When ordered Sn0.4Ge0.6Se0.4Te0.6 (space group Imm2) (uniaxial strain ε = -1.5% along [001]) is calculated with DFT-r2SCAN, the first-shell Ge bond distance (max.) is 3.507 Å and the mean lateral strain ε_lat is 0.305 %.